When In3TeSe3 in R-3 is calculated with r²SCAN+rVV10, the states at Fermi level with spin-orbit coupling is 0.20 per eV per atom.

When Mn2AuS4 in Fd-3m is calculated with r2SCAN meta-GGA, the states at Fermi level with spin-orbit coupling is 0.45 per eV per atom.